First-principles data

crystal & symmetry & theory & result \\
\hline
Mo$_4$Ti & I4/m & EAM (force field) & cell volume V (Z = 2) 159.2 Å³; volume per atom 15.92 Å³ \\
BiMgNi$_2$Y$_4$ & I4/mcm & r2SCAN & unit cell volume (32 atoms) 784.0 Å³ \\
Nb2RhC & R-3m & PBEsol & cell volume V (hexagonal axes) 163.9 Å³; number of formula units Z 3 \\
Al$_2$MgPd$_4$Y & R-3m & r2SCAN & unit cell volume (hexagonal axes, Z = 3) 403.4 Å³; volume per atom 16.81 Å³ \\
4H-Ag & - & PET-MAD-S 1.6 (machine-learned potential) & unit cell volume 69.84 Å³; number of atoms in the cell 4; volume per atom 17.46 Å³ \\
KCdCO3F & P-6m2 & PBEsol+D3(BJ) & cell volume V (7 atoms) 95.48 Å³; volume per atom 13.64 Å³ \\
FeNiO$_4$Sr & Cm & PBE+U & conventional cell volume 809.8 Å³; number of atoms in the cell 56 \\
beta-Ga$_2$O$_3$ & - & LDA & cell volume V 212.0 Å³; number of atoms in the cell 20; volume per atom 10.60 Å³ \\
wurtzite CdS & P6$_3$mc & PET-MAD (a learned potential that was trained on r2SCAN), at its own relaxed structure and not DFT's & volume of the unit cell 101.4 Å³; number of atoms in the cell 4; volume per atom 25.35 Å³ \\
Ba$_9$Ca$_2$Sr & P4/mmm & r2SCAN & volume of the conventional unit cell (12 atoms) 746.8 Å³; volume per atom 62.23 Å³ \\
Hf2TiPd3 & Cmmm & r2SCAN & conventional cell volume (12 atoms) 211.0 Å³ \\
Al$_2$EuPt & R3m & PBEsol & unit cell volume (hexagonal axes) 258.2 Å³; number of atoms in the cell 12 \\